Ruddlesden–Popper Sr₄V₃O₁₀, u: 5.8, double counting: fixed, bands: r2scan, kelvin: 600; r2SCAN+DMFT at 600 K with U = 5.8 eV and a fixed double counting (remark: with mostly assumed scattering); paramagnet's electronic thermal conductivity at 600 K by DMFT 10.1 W/(m K)